Crystal  Space group  Case  Theory  Remark  Result
orthorhombic Np2RbF11  Ibam, No. 72  -  r2SCAN  -  hole effective mass along the a axis 6.5 m_0
HfS2 (0001) [P-3m1] with a VRh3 (111) [Pm-3m] overlayer  -  -  r2SCAN+rVV10  -  minimum atom–atom distance between film and substrate 2.30 Å; interface dipole potential step ΔV -0.31 eV
tetragonal RhNi4Co4  I4/mmm, No. 139  -  r2SCAN  -  Co 3d PDOS at EF (states/eV/Co atom) 0.90; Ni 3d PDOS at EF (states/eV/Ni atom) 0.87; Rh 4d PDOS at EF (states/eV/Rh atom) 0.62
Ag4Zr2Se3S3  Cm  -  PBEsol0+SOC  -  computed direct gap Eg,dir 2.182 eV
monoclinic In2Te5  C2/m, No. 12  -  HSE06+D3(BJ)  -  bulk modulus B 27 GPa
tetragonal PdFeSi  P4/nmm, No. 129  -  r2SCAN + spin-orbit coupling  -  orbital contribution to the Si magnetic moment with spins oriented along the c axis 0.002 Bohr magnetons; Si orbital moment for magnetization along the a axis 0.002 Bohr magnetons
tetragonal Al4Mg8Ba  I4/mmm, No. 139  -  r2SCAN  -  reflectivity for light of wavelength 450 nm 77 %; reflectivity for light of wavelength 550 nm 77 %; reflectivity for light of wavelength 633 nm 77 %; reflectivity for light of wavelength 650 nm 77 %
orthorhombic Pt4Ba3Ge4  Immm, No. 71  -  r2SCAN  -  ρ × λ (worst axis) 49.6 ×10⁻¹⁶ Ω m²
monoclinic OsSbSe  P21/c, No. 14  oxygen on the selenium site (O_Se), defect formation energy minimized over growth conditions  r2SCAN with HSE06 band edges  further charges may be stable  defect formation energy at mid-gap 2.70 eV
orthorhombic NiLaSi2  Cmmm, No. 65  -  r2SCAN  -  density of states at the Fermi energy 0.47 per eV per atom
trigonal PdNdBr  P-3m1, No. 164  -  r2SCAN+rVV10  -  atomic volume 28.1 A^3/atom
cubic Pt7Mg  Fm-3m, No. 225  silver on the platinum site (Ag_Pt) (next to 12 Pt), substitution level 1/28  HSE06  -  ΔE_sub 0.51 eV